Simulation summary

Calculations on LaAu$_{2}$ZnPb (P4/nmm, #129) with DFT (PBEsol) yield a cell volume V of 230.4 Å³ and a number of formula units Z of 2. Calculations on Cd$_{2}$TeSe (I$\bar{4}$2d, #122) with r2SCAN meta-GGA yield a cell volume of 511.5 Å³ and a number of formula units Z of 4. Calculations on lithium nitride (Li$_{3}$N) (Pm$\bar{3}$m, #221) with PET-OMAD-S (machine-learned potential) yield a volume of the unit cell (Z = 1) of 57.05 Å³. With DFT (PBE), we obtain for Ag5NBr2 (R-3m) a cell volume V (hexagonal axes) of 523.1 Å³ and a number of atoms in the cell of 24. With r2SCAN+rVV10, we obtain for Sc$_{4}$AlZrN$_{4}$ (P6$_{3}$/mmc, #194) a unit-cell volume of 266.4 Å³, a number of formula units Z of 2 and a volume per atom of 13.32 Å³. With PET-OMat-S (machine-learned potential), we obtain for InAl$_{2}$SbAs$_{2}$ (Imm2, #44) a volume of the unit cell (Z = 2) of 330.0 Å³. Calculations on BaNi$_{2}$Sb$_{2}$ (I4/mmm, #139) with r2SCAN+rVV10 yield a volume of the unit cell (Z = 2) of 224.9 Å³ and a volume per atom of 22.49 Å³. Calculations on sodium diselenide (NaSe) (P6$_{3}$/mmc, #194) with PET-OMat-S (machine-learned potential) yield a unit cell volume of 208.7 Å³ and a number of atoms in the cell of 8. With r2SCAN+rVV10, we obtain for ScSbO$_{4}$ (Cmmm, #65) a unit cell volume of 141.4 Å³ and a number of atoms in the cell of 12. With SevenNet-l3i5 (machine-learned potential), we obtain for Sn$_{2}$CrTe$_{2}$F$_{2}$ (P$\bar{4}$m2, #115) (remark: not the ground state) a unit cell volume of 166.4 Å³, a number of formula units Z of 1 and a volume per atom of 23.78 Å³. With DFT (PBE), we obtain for BaIr (P6$_{3}$/mmc, #194) a cell volume V of 122.8 Å³ and a number of atoms in the cell of 4. Calculations on YScAlN$_{3}$ (P3m1, #156) with DFT (PBEsol) yield a unit cell volume (6 atoms) of 67.48 Å³. Calculations on Sr$_{2}$RuNiSi$_{2}$ (P$\bar{4}$m2, #115) with PET-OMat-S (machine-learned potential) yield a volume of the conventional unit cell (Z = 1) of 145.1 Å³ and a volume per atom of 24.19 Å³. Calculations on SnGe8Si3 (Pmm2) with HSEsol yield a volume of the conventional unit cell of 269.9 Å³ and a number of formula units Z of 1. Calculations on SnGe$_{7}$ (Pmm2, #25) with PET-MAD-S 1.6 (machine-learned potential) yield a volume of the unit cell of 393.2 Å³ and a number of formula units Z of 2. Calculations on SrCaAu$_{2}$Zn$_{2}$ (P$\bar{3}$m1, #164) with r2SCAN+D3(BJ)-ATM+SOC yield a volume of the unit cell of 136.6 Å³ and a number of formula units Z of 1. Calculations on AgAu$_{3}$Ga$_{4}$O$_{8}$ (R$\bar{3}$m, #166) with DFT (PBEsol) yield a unit cell volume (hexagonal axes) of 573.6 Å³ and a number of formula units Z of 3. Calculations on Na2Cs2OIBr (I4mm, No. 107) with DFT (PBEsol) yield a unit cell volume (Z = 2) of 446.5 Å³. With DFT (PBEsol), we obtain for Ti$_{4}$Bi$_{3}$Sb (R3, #146) a conventional cell volume (hexagonal axes) of 491.4 Å³ and a number of atoms in the cell of 24. Calculations on RhSn (P-62m) with DFT (PBEsol) yield a unit cell volume (6 atoms) of 115.1 Å³ and a volume per atom of 19.18 Å³. Calculations on CuYS2 (Pnma) with PET-MAD-S 1.6 (machine-learned potential) yield a unit cell volume of 325.0 Å³, a number of formula units Z of 4 and a volume per atom of 20.31 Å³. With r2SCANh, we obtain for Ge$_{2}$MoN$_{4}$ (P6$_{3}$/mmc, #194) a unit cell volume of 159.0 Å³ and a number of atoms in the cell of 14. Calculations on Cd$_{2}$Mg$_{4}$S$_{3}$Se$_{3}$ (P3m1, #156) with PET-MAD-S 1.6 (machine-learned potential) yield a unit cell volume of 303.5 Å³ and a number of atoms in the cell of 12. Calculations on La$_{2}$ZnO$_{2}$ (I4/mmm, #139) with r2SCAN meta-GGA yield a unit cell volume (10 atoms) of 219.1 Å³.